Task: estimate the r2SCAN+rVV10 result for Sr$_4$AsCl$_5$ [C2/m].
Answer: electron DOS mass m$_{de}$ 1.4 m₀, N$_C$ (300 K) 4.2e+19 cm^-3, energy separation to the next conduction band 0.13 eV, hole mass 1.3 m₀, valence-band density-of-states effective mass 4.0 m₀ and VB effective density of states at 300 K 2e+20 cm^-3

Q: What does DFT (r2SCAN) give for Sr$_2$FeN$_2$ [P-1]?
A: The electron DOS mass m$_{de}$ is 3.4 m₀, the N$_C$ (300 K) is 1.6e+20 cm^-3, the CB1–CB2 separation within the CBM spin channel is 0.71 eV, the separation between the spin-up and spin-down conduction band minima is 0.62 eV, the hole mass is 3.9 m₀ and the valence-band density-of-states effective mass is 4.5 m₀.

Q: What does r2SCAN+rVV10 give for Na$_2$BaU$_2$S$_7$ [I4/mmm]?
A: The magnitude of the U spin magnetic moment with spin-orbit coupling is 1.07 Bohr magnetons.

Task: estimate the DFT (r2SCAN) result for the (100) surface of Al8Si [I4/mmm] (ending in Al2Si over 3 Al).
Answer: electron work function 4.18 eV